formula & space group & theory & remark & magnetic moment [μB per formula unit] \\
\hline
YV6W & P4/nmm & DFT-r2SCAN & the magnetic order is undecided & 0.29 \\
Co$_{3}$Ni$_{7}$ intermetallic & C2/m & OFR2 & - & 9.85 \\
scandium iron silicide (ScFe$_{4}$Si$_{2}$) & Pnnm & DFT-r2SCAN & - & 0.00 \\
Al$_{3}$AsSe$_{3}$ & Cm & r2SCAN+rVV10 & - & 0.00 \\